Simulation summary

yttrium germanide YGe2 in P6/mmm by LDA → density of states within about 0.4 eV of the Fermi level 0.455 states/eV per atom
yttrium platinum phosphide YPt3P in P4mm by PBEsol → density of states within about 0.4 eV of the Fermi level 0.471 states/eV per atom
La-Pt-Pd compound La4PtPd3 in Pmm2, neutral La vacancy defect (next to 3 Pd and 4 Pt), 32-atom simulation cell by HSEsol → density of states within about 0.4 eV of the Fermi level 0.608 states/eV per atom
niobium copper selenide NbCuSe2 in P63mc, neutral interstitial H, 32-atom simulation cell by HSE06 → density of states within about 0.4 eV of the Fermi level 0.206 states/eV per atom
Nb-Ir-Zn compound Nb3Ir4Zn in P4/mmm, Ni atom occupying an Ir lattice site (next to 4 Ir and 8 Nb), 1 in every 16 substituted by r2SCAN → density of states within about 0.4 eV of the Fermi level 0.740 states/eV per atom
Ca-Sc-Ga compound CaScGa in P4/nmm, neutral Ca vacancy defect, 24-atom simulation cell by r2SCAN → density of states within about 0.4 eV of the Fermi level 0.769 states/eV per atom
Sc-Mn-Pb compound ScMnPb in P63/mmc by TM → density of states within about 0.4 eV of the Fermi level 0.830 states/eV per atom, spin polarisation near the Fermi level -44.70 %, largest spin moment on one atom 3.246 μB
Mg-La-Sn compound MgLaSn in I4/mmm, neutral interstitial O, 30-atom simulation cell by PBEsol (remark: doubtful: the average over energy may be far from the value at the Fermi level itself, and can even change the other way) → density of states within about 0.4 eV of the Fermi level 0.497 states/eV per atom
Sc-Hf-Pt-In compound ScHfPt4In2 in P-6m2, neutral Sc vacancy defect, 32-atom simulation cell by r2SCAN → density of states within about 0.4 eV of the Fermi level 0.490 states/eV per atom
hafnium vanadium tin sulfide HfVSn2S8 in P3m1 by MVS → density of states within about 0.4 eV of the Fermi level 0.239 states/eV per atom, spin polarisation near the Fermi level 84.99 %, largest spin moment on one atom 1.274 μB
A15 CoV3, Bi atom occupying a vanadium lattice site, 1 in every 24 substituted by r2SCAN-L (remark: doubtful: the average over energy may be far from the value at the Fermi level itself, and can even change the other way) → density of states within about 0.4 eV of the Fermi level 1.044 states/eV per atom
Y2ZnAl in P4/mmm by PBEsol → density of states within about 0.4 eV of the Fermi level 0.637 states/eV per atom